With vdW-DF-cx, we obtain for rock-salt VO [Fm-3m] a unit-cell volume (8 atoms) of 73.60 Å³.

Calculations on HfTi2VO6 [R3] with r²SCAN yield a unit-cell volume (hexagonal axes) of 329.7 Å³, a number of atoms in the cell of 30 and a volume per atom of 10.99 Å³.